AlReHf2(111) (Fm-3m, cubic)
functional: r²SCAN+rVV10
WF: 4.17 eV

Pd3Te2(130) (Cmcm, orthorhombic)
functional: r2SCAN
WF: 4.76 eV

PtNiSi2 (Pmn21), (010) surface, 10.8 Å film
functional: PBE
WF: 4.86 eV

Pt2SeTe, sheet, two layers, parallel, Se over Pt
functional: PBE+D3(BJ)
remark: doubtful
WF: 4.54 eV

AlCuAg(100) (Imm2, orthorhombic), 6.0-Å-thick slab
functional: r2SCAN
WF: 3.89 eV

titanium, (10-10) film, thickness ≈ 11 Å, Ta substituted for the outermost Ti
functional: PBE
WF: 3.92 eV

HfTiCN(11-20) (R3m, rhombohedral), 6.3-Å-thick slab
functional: PBE
WF: 3.36 eV

AgCaSi(100) (Pnma, orthorhombic)
functional: r2SCAN
WF: 2.41 eV